{"compound": "SrTiGeO5", "space_group": "P21/c", "method": "r2SCAN", "number of 3d electrons per titanium atom in filled states": 1.9, "barycentre of the filled part of the Ti 3d band referenced to the valence band edge E_v [eV]": -2.78, "number of 4s electrons per germanium atom in filled states": 0.5, "barycentre of the filled part of the Ge 4s band referenced to the valence band edge E_v [eV]": -6.74, "number of 4p electrons per germanium atom in filled states": 1.0, "barycentre of the filled part of the Ge 4p band referenced to the valence band edge E_v [eV]": -3.86}
{"compound": "A15 IrV3 (1 0 0)", "space_group": "Pm-3n", "system": "outermost layer V, subsurface V2Ir and, on the other side, outermost layer V2Ir, subsurface V", "method": "r2SCAN", "mean surface energy γ [J m-2]": 3.17, "mean direction-averaged surface stress (tensile positive) [N/m]": 2.9}
{"compound": "La2PdPt3Ga4", "space_group": "P-4m2", "method": "r2SCAN", "electronic density of states N(E_F) with SO coupling [per eV per atom]": 0.58}
{"compound": "Ga3N4Y", "space_group": "R3m", "method": "r2SCAN", "static dielectric constant ε_0": 12.3}
{"compound": "Br6Cs3Np", "space_group": "P21/c", "method": "r2SCAN+U", "net magnetization [Bohr magnetons per atom]": 0.40}
{"compound": "Nb2V3W", "space_group": "R-3m", "method": "r2SCAN", "modulus of the vanadium nuclear quadrupole coupling e²Qq/h [MHz]": 1.32, "highest nuclear quadrupole resonance frequency of vanadium [MHz]": 0.270, "principal component of the electric field gradient at the tungsten site [×10²¹ V/m²]": 25.5, "W quadrupolar asymmetry parameter η_Q": 0.00}
{"compound": "PVZr", "space_group": "Pnma", "method": "r2SCAN", "T_c (μ* = 0.10) [K]": 0.23, "T_c (μ* = 0.16) [K]": 0.00}
{"compound": "ordered ScSe0.5S0.5", "space_group": "P63/mmc", "method": "r2SCAN", "abs. cross section per particle volume (small sphere in water, 400–700 nm) [μm²/μm³]": 38, "abs. cross section per particle volume (small sphere in water, 700–1350 nm) [μm²/μm³]": 7.0}
{"compound": "GaLa2Mg16", "space_group": "R3m", "method": "r2SCAN", "remark": "metallic, and in good metals electrons carry most of the heat", "B/G": 1.21, "P-wave velocity V_P [km/s]": 5.68, "transverse sound velocity [km/s]": 3.56, "average speed of sound [km/s]": 3.92, "Debye temperature [K]": 403, "minimum phonon thermal conductivity [W m-1 K-1]": 0.85}
{"compound": "In3AsP2", "space_group": "Cc", "system": "Si on P's site, site 4a at 0.38 0.25 0.63, in the growth that favours it most", "method": "r2SCAN+rVV10 with HSE06 band edges", "defect formation energy ΔH_D,q (q = 0, E_F = E_V) [eV]": 1.41, "defect formation energy ΔH_D,q (q = -1, E_F = E_V) [eV]": 1.44}
{"compound": "CCrGeMn2 (0 0 1)", "space_group": "I4/mcm", "system": "outermost layer CrGe, subsurface 2 Mn", "method": "r2SCAN", "work function [eV]": 4.43}
{"compound": "I3KLiNa", "space_group": "P21/m", "method": "r2SCAN+rVV10", "theoretical band gap [eV]": 4.44}
{"compound": "Na2O7Tc3", "space_group": "P-1", "method": "r2SCAN", "largest local spin moment inside an integration sphere [μ_B]": 1.27}
{"compound": "rhombohedral O3V2", "system": "-3.6% isotropic strain within the (10-10) plane", "method": "PBEsol", "remark": "doubtful; without LO-TO splitting", "ω_max(Γ) [1/cm]": 672}
{"compound": "β-Ga2O3/β-(Al0.75Ga0.25)2O3 interface, (001) orientation, at the in-plane lattice constant of β-Al0.5Ga1.5O3", "method": "a dielectric-dependent hybrid + spin-orbit coupling", "conduction band offset ΔE_c (positive if lower in β-Ga2O3) [eV]": 1.32, "theoretical energy gap of β-Ga2O3 [eV]": 5.15, "theoretical energy gap of β-(Al0.75Ga0.25)2O3 [eV]": 6.75}
{"compound": "Al2GaInN4", "space_group": "R-3m", "system": "+2% isotropic strain within the (0001) plane", "method": "PBEsol on HSE06 bands + spin-orbit coupling", "isotropic average of the electron mobility at T = 300 K [cm² V⁻¹ s⁻¹]": 422.3, "mean mobility of electrons parallel to the strained plane at T = 300 K [cm² V⁻¹ s⁻¹]": 409.7, "electron mobility μ_e normal to the strain plane at 300 K [cm² V⁻¹ s⁻¹]": 447.6, "Tr(μ_h)/3 at T = 300 K [cm² V⁻¹ s⁻¹]": 40.60, "in-plane averaged hole mobility μ_h (strained plane, T = 300 K) [cm² V⁻¹ s⁻¹]": 26.96, "μ_h (300 K, perpendicular to the strained plane) [cm² V⁻¹ s⁻¹]": 67.90}
{"compound": "Np2S3", "space_group": "Pnma", "method": "HSE06", "theoretical direct gap E_g^dir [eV]": 0.39}
{"compound": "Sb2Te3", "space_group": "I41md", "method": "r2SCAN", "remark": "doubtful: it relaxed to a cell whose proportions differ from the given one's by over 8%", "energy at which optical absorption first reaches 10 per micrometre [eV]": 1.354, "power reflection coefficient at 589 nm [%]": 44.02, "real part of the complex refractive index at 589 nm": 3.782, "optical extinction coefficient at a wavelength of 589 nm": 2.038, "real part of the complex refractive index at 193 nm": 1.184, "optical extinction coefficient at a wavelength of 193 nm": 1.669, "experimental value": "Sb2Te3 (trigonal, R-3m): refractive index 9"}
{"compound": "Co5Fe", "space_group": "C2/m", "method": "r2SCAN", "spontaneous magnetization [T]": 2.10, "spin polarization at the Fermi level [%]": -63}
{"compound": "Al2CuLaPd", "space_group": "P4/nmm", "method": "r2SCAN", "abs. cross section per particle volume (small sphere in water, 400–700 nm) [μm²/μm³]": 25, "abs. cross section per particle volume (small sphere in water, 700–1350 nm) [μm²/μm³]": 5.7}
{"compound": "CsMn2P2", "space_group": "I4/mmm", "method": "r2SCAN", "abs. cross section per particle volume (small sphere in water, 400–700 nm) [μm²/μm³]": 14, "abs. cross section per particle volume (small sphere in water, 700–1350 nm) [μm²/μm³]": 3.3}
{"compound": "As4Ir3Sr2", "space_group": "Fmmm", "method": "r2SCAN", "Ir–As nearest-neighbor distance [angstrom]": 2.45, "Sr–As nearest-neighbor distance [angstrom]": 3.32}
{"compound": "MgO4ScV", "space_group": "C2/m", "method": "r2SCAN+U shifted to the HSE06 gap", "direct-transition absorption onset at α = 1 × 10⁴ cm⁻¹ [eV]": 3.12, "theoretical onset–gap separation (E_onset − E_gap) [eV]": 0.07, "direct-transition absorption onset at α = 10 × 10⁴ cm⁻¹ [eV]": 3.12, "direct-transition absorption coefficient α(589 nm) [per μm]": 0.00, "η_max of an ideal 0.5 μm thick solar cell (direct transitions only) [%]": 2.5}
{"compound": "CaCeO4Rb2", "space_group": "P2/m", "method": "r2SCAN", "bulk modulus [GPa]": 75}